Within DFT-PBEsol, Nb4SiGeC2 [P-6m2] is found to have a unit cell volume of 110.8 Å³ and a number of atoms in the cell of 8.

Within DFT-r2SCAN, TaPd2Zn [Fmmm, No. 69] is found to have a unit-cell volume (16 atoms) of 240.6 Å³ and a volume per atom of 15.04 Å³.

Within DFT-r2SCAN, SrNiPdBi2 [P21/m, No. 11] is found to have a unit cell volume (Z = 2) of 238.7 Å³.

V6PdSb [Pm-3, No. 200] was studied in MACE-MPA-0 (machine-learned potential), where its cell volume V equals 115.1 Å³ and its number of formula units Z equals 1.

Within DFT-PBE, Tl4GaCl5 [R-3m] is found to have a unit-cell volume (hexagonal axes) of 1003 Å³ and a number of formula units Z of 3.

Within AM05, NaVSi2O6 [C2/c] is found to have a conventional cell volume (40 atoms) of 430.0 Å³ and a volume per atom of 10.75 Å³.

Within DFT-r2SCAN, BaHfN2 [P4/nmm, No. 129] is found to have a unit cell volume of 143.9 Å³ and a number of formula units Z of 2.

AlGa3N4 [Pc] was studied in GFN1-xTB (tight binding), where its unit cell volume equals 204.9 Å³ and its number of formula units Z equals 2.

MgGe3O4 [Amm2, No. 38] was studied in rVV10, where its cell volume equals 243.4 Å³ and its number of formula units Z equals 2.

Within DFT-r2SCAN, SrCu3Sb2 [C2/m] is found to have a cell volume (Z = 4) of 507.4 Å³.

Within WC, Zr2CS [R3m, No. 160] is found to have a cell volume V (hexagonal axes, 12 atoms) of 180.2 Å³ and a volume per atom of 15.01 Å³.

K2PbO2 [P-1, No. 2] was studied in r²SCAN+rVV10, where its volume of the unit cell equals 435.8 Å³, its number of formula units Z equals 4 and its volume per atom equals 21.79 Å³.

Within r²SCAN+rVV10, RuTaO5 [P-1, No. 2] is found to have a unit cell volume of 158.5 Å³ and a number of formula units Z of 2.

Within DFT-r2SCAN, Ca2LaPt2 [R-3, No. 148] is found to have a volume of the conventional unit cell (hexagonal axes, Z = 9) of 1187 Å³.

Within SevenNet-l3i5 (machine-learned potential), HgZnSe2 [P3m1, No. 156] is found to have a cell volume of 108.6 Å³ and a number of formula units Z of 1.

Hf4N [Pm-3m, No. 221] was studied in DFT-r2SCAN, where its unit cell volume (Z = 1) equals 90.80 Å³.